Computed values

| compound | symmetry | system | theory | remark | result |
|---|---|---|---|---|---|
| IrSbTe0.5S0.5 | #198 | random mixed crystal | HSE06 | - | theoretical band gap including spin-orbit coupling 1.61 eV; theoretical lowest direct bandgap 2.00 eV; theoretical bowing constant of the band gap 0.50 eV; bowing parameter b (with SOC) 0.40 eV |
| Ba2Mg3Bi4 | #64 | - | r2SCAN+rVV10 | - | number of electrons in occupied 5p states per Ba atom 6.0; band center ε_5p − E_F of occupied Ba states -13.61 eV; number of electrons in occupied 6s states per Bi atom 1.9; band center ε_6s − E_F of occupied Bi states -10.37 eV; number of electrons in occupied 6p states per Bi atom 4.5; band center ε_6p − E_F of occupied Bi states -1.89 eV |
| Fm-3m TaN(100) on P-43m Cu3VSe4(110) | - | - | r2SCAN+rVV10 | - | shortest film–substrate distance 1.96 Å; interface dipole potential step ΔV -0.838 eV |
| PbReO4F | #12 | - | r2SCAN+rVV10 | - | energy above the ground-state hull 66 meV/atom; cohesive energy (E_coh) 5.21 eV/atom; theoretical density 5.84 g/cm3; SOC-corrected formation energy -1.806 eV/atom |
| Cmc21 Mg2PN3(100) on P-3m1 CaCd2Sb2(10-11) | - | - | r2SCAN+rVV10 | - | work of separation 0.75 J/m²; shortest film–substrate distance 2.28 Å; interface dipole potential step ΔV -0.96 eV |
| C4H7AgN2O3 | C2221 | - | r2SCAN+rVV10 | - | principal EFG component V_zz at the Ag site -22.3 ×10²¹ V/m²; electric field gradient asymmetry η at the silver nucleus 0.23 |
| ScRh4Al3 | #166 | - | r2SCAN | - | theoretical energy band gap 0.00 eV |
| Ba2Mg2SnSi | P4mm | - | HSE06 | - | theoretical band gap including spin-orbit coupling 0.00 eV |
| CaRhPt | #74 | - | r2SCAN | - | DOS at the Fermi level (SOC included) 0.52 per eV per atom; atomisation energy per atom including spin-orbit effects 4.93 eV/atom |
| TaCr2AlC2 | P63/mmc | - | r2SCAN | - | formation enthalpy -0.32 eV/atom |
| SmNiGa2 | #65 | - | r2SCAN | - | modulus of rigidity (G) 56.8 GPa; Young modulus 144 GPa; Poisson ratio 0.26; theoretical density 7.87 g/cm3; bulk modulus 101 GPa; elastic anisotropy index Aᵁ 0.21 |
| monoclinic gallium oxide | - | Fe_{Ga}-Ge_{Ga} | HSE06 | - | (2+/+) thermodynamic transition level above the valence band edge 0.36 eV; (2+/+) thermodynamic transition level below the conduction band edge 3.82 eV; (+/0) thermodynamic transition level above the valence band edge 3.33 eV; (+/0) thermodynamic transition level below the conduction band edge 0.85 eV |
| Ti3CuAl2C | Fd-3m | - | r2SCAN | - | imaginary part of the interband dielectric function at 0.5 eV 61; imaginary part of the interband dielectric function at 0.75 eV 42; imaginary part of the interband dielectric function at 1 eV 32; imaginary part of the interband dielectric function at 1.25 eV 28; imaginary part of the interband dielectric function at 1.5 eV 28; imaginary part of the interband dielectric function at 2 eV 21 |
| FeRuRh4 | #47 | - | r2SCAN | - | average Bader volume per Fe atom 10.3 Å^3; average Bader volume per Ru atom 13.4 Å^3; average Bader volume per Rh atom 14.3 Å^3 |
| BaAl2Si2 | Cmcm | - | r2SCAN + SOC | The undoped crystal's own electrons and holes change the coefficient by 10 μV/K or more up to 10²¹ per cm³ at 300 K, up to 10²¹ at 600 K and up to 10²¹ at 900 K, and the second set's often at heavier doping and lower temperature too. Those values, of which some even have their sign reversed, hang on the overlap, and on giving electrons and holes the same relaxation time. r2SCAN can close a real gap | intrinsic charge-carrier density (n_i, 300 K) 5.7e+20 per cm³; intrinsic charge-carrier density (n_i, 600 K) 6e+20 per cm³; intrinsic charge-carrier density (n_i, 900 K) 6.6e+20 per cm³ |
| Ge3Si | #115 | at 8 GPa | PET-MAD-S 1.6+D3(BJ) (machine-learned potential) | - | atomic volume 20.0 Å^3/atom |